DFT results

According to r2SCAN+rVV10 with HSE06 band edges, a cubic BaS(100)/cubic SrF2(110) stack has a valence offset (film less substrate) of 4.46 eV and a conduction offset (film less substrate) of -1.54 eV. According to r2SCAN+rVV10 with HSE06 band edges, a cubic RbAu(110)/tetragonal SnO2(110) stack, coincidence cell 2 has a valence offset (film less substrate) of 3.01 eV and a conduction offset (film less substrate) of 0.336 eV. According to r2SCAN+rVV10 with HSE06 band edges, a triclinic CaGe2O5(100)/SiO2(110) (I-42d) stack has a valence offset (film less substrate) of 1.70 eV and a conduction offset (film less substrate) of -1.46 eV. According to hybrid DFT (HSE06), Pm-3m SrTiO3(100) on Fd-3m Si(100) (remark: this method missed its lab check) has a valence offset (film less substrate) of -3.27 eV. As measured, the interface of Si with SrTiO3 has a valence band offset of 2.38 eV (Si's edge is the higher, film, depends on oxygen content, XPS). At the r2SCAN+rVV10 with HSE06 band edges level, R-3m Ca2Pt3O8(0001) on P63/mmc MoTe2(0001) shows a valence offset (film less substrate) of -0.0758 eV and a conduction offset (film less substrate) of 1.68 eV. At the r2SCAN+rVV10 with HSE06 band edges level, a trigonal SiO2(01-11)/cubic HfO2(110) stack, coincidence cell 2 shows a valence offset (film less substrate) of -0.990 eV and a conduction offset (film less substrate) of 1.44 eV. At the hybrid DFT (HSE06) level, a zinc-blende BeTe(110)/tetragonal Ga2AsP(100) [zincblende (110)] stack, coincidence cell 3 (remark: this method missed its lab check) shows a valence offset (film less substrate) of -0.01 eV and a conduction offset (film less substrate) of 0.60 eV. According to r2SCAN+rVV10 with HSE06 band edges, Fddd Sc2Se3(001) on Cmcm TlI(001) has a valence offset (film less substrate) of 0.71 eV. According to r2SCAN+rVV10 with HSE06 band edges, a cubic MnSe(100)/tetragonal CdZnTe2(100) [zincblende (110)] stack has a valence offset (film less substrate) of 0.24 eV and a conduction offset (film less substrate) of 0.91 eV. According to r2SCAN+rVV10 with HSE06 band edges, a trigonal ZrS2(0001)/cubic NaF(100) stack has a valence offset (film less substrate) of 1.43 eV and a conduction offset (film less substrate) of -5.73 eV. At the r2SCAN+rVV10 with HSE06 band edges level, a pyrochlore Lu2Sn2O7(110)/tetragonal ZrO2(100) stack shows a valence offset (film less substrate) of -0.0473 eV and a conduction offset (film less substrate) of -1.29 eV. At the r2SCAN+rVV10 with HSE06 band edges level, a tetragonal NiF2(100)/trigonal HfS2(0001) stack shows a valence offset (film less substrate) of -2.04 eV and a conduction offset (film less substrate) of 2.10 eV. At the r2SCAN+rVV10 with HSE06 band edges level, Pna21 ZnGeN2(010) on Cm InGa3N4(010) [wurtzite (11-20)] shows a valence offset (film less substrate) of -0.42 eV and a conduction offset (film less substrate) of 0.66 eV. At the r2SCAN+rVV10 with HSE06 band edges level, I-42d CdSnP2(110) on P63/mmc MoS2(0001) shows a valence offset (film less substrate) of 0.07 eV and a conduction offset (film less substrate) of -0.17 eV. At the r2SCAN+rVV10 with HSE06 band edges level, a cubic Si(111)/InSe(0001) (P-6m2) stack shows a valence offset (film less substrate) of -0.617 eV and a conduction offset (film less substrate) of -0.602 eV. According to r2SCAN+rVV10 with HSE06 band edges, a mullite-type Bi2Al4O9(001)/orthorhombic Sr2Si(001) stack has a valence offset (film less substrate) of -2.98 eV and a conduction offset (film less substrate) of 0.09 eV. According to r2SCAN+rVV10 with HSE06 band edges, Fm-3m Xe(111) on I41/amd ThSiO4(100) has a valence offset (film less substrate) of 0.0751 eV and a conduction offset (film less substrate) of 0.241 eV. According to r2SCAN+rVV10 with HSE06 band edges, a cubic CaS(100)/cubic MgSe(100) stack, coincidence cell 2 has a valence offset (film less substrate) of -0.540 eV and a conduction offset (film less substrate) of 0.319 eV. At the r2SCAN+rVV10 with HSE06 band edges level, I-42d MgSiAs2(101) on Ima2 Sr2In2O5(100) shows a valence offset (film less substrate) of 0.31 eV and a conduction offset (film less substrate) of -0.23 eV. According to hybrid DFT (HSE06), a cubic ZnS(110)/tetragonal CuAlSe2(110) stack has a valence offset (film less substrate) of -1.13 eV. At the r2SCAN+rVV10 with HSE06 band edges level, Fm-3m CaF2(110) on Pnma YScO3(100) shows a valence offset (film less substrate) of -3.09 eV and a conduction offset (film less substrate) of 0.0953 eV. According to r2SCAN+rVV10 with HSE06 band edges, a hexagonal MoS2(0001)/cubic CdTe(111)A stack, coincidence cell 2 has a valence offset (film less substrate) of -0.608 eV and a conduction offset (film less substrate) of -0.453 eV. At the r2SCAN+rVV10 with HSE06 band edges level, a cubic CdTe(100)/monoclinic Al2O3(100) stack shows a valence offset (film less substrate) of 3.37 eV and a conduction offset (film less substrate) of -1.98 eV. At the r2SCAN+rVV10 with HSE06 band edges level, a trigonal BaSb2O6(11-20)/tetragonal AlInAs2(001) [zincblende (100)] stack shows a valence offset (film less substrate) of -3.58 eV and a conduction offset (film less substrate) of -0.11 eV. At the r2SCAN+rVV10 with HSE06 band edges level, Fm-3m Li2Te(111) on Fm-3m Na2Se(111) shows a valence offset (film less substrate) of 0.261 eV and a conduction offset (film less substrate) of 0.234 eV. According to r2SCAN+rVV10, a tetragonal Ga2AsP(112) [zincblende (110)]/cubic Si(110) stack, coincidence cell 2 (remark: not checked against measurements) has a valence offset (film less substrate) of -0.07 eV and a conduction offset (film less substrate) of 0.58 eV. At the r2SCAN+rVV10 with HSE06 band edges level, a cubic PbSe(110)/cubic GaN(110) stack shows a valence offset (film less substrate) of 1.55 eV. At the r2SCAN+rVV10 with HSE06 band edges level, Fm-3m BaF2(110) on P42/mnm SnO2(110) shows a valence offset (film less substrate) of -2.21 eV and a conduction offset (film less substrate) of 3.77 eV. At the r2SCAN+rVV10 with HSE06 band edges level, a tetragonal RuIn3(100)/orthorhombic Si2N2O(110) stack shows a valence offset (film less substrate) of 1.92 eV and a conduction offset (film less substrate) of -4.17 eV. At the r2SCAN+rVV10 with HSE06 band edges level, a hexagonal ZnS(10-10) [4H polytype]/tetragonal PbTiO3(100) stack shows a valence offset (film less substrate) of 0.517 eV and a conduction offset (film less substrate) of 1.10 eV. At the r2SCAN+rVV10 with HSE06 band edges level, a tetragonal ThOS(001)/tetragonal Ba2SnO4(001) stack shows a valence offset (film less substrate) of -0.633 eV and a conduction offset (film less substrate) of -3.21 eV. According to r2SCAN+rVV10, a tetragonal Si3Ge(112) [diamond structure (110)]/tetragonal ZnGeAs2(110) stack (remark: not checked against measurements) has a valence offset (film less substrate) of -0.07 eV and a conduction offset (film less substrate) of -0.21 eV.